First-principles data

Compound  Symmetry  Theory  Root-mean-square Fermi velocity [10⁵ m/s]
orthorhombic IrY  Pnma, orthorhombic  r²SCAN  3.69